Computed values

Al₃.₄₆₇Y₀.₅₃₃C₃ (R3̄m), random solid solution
functional: r²SCAN
remark: The cell didn't keep the structure that is given, since its atoms moved up to 1.5 Å from their sites, so its values are those of a distorted form
⟨Al–C⟩ bond length: 1.99 Å
⟨Y–C⟩ bond length: 2.31 Å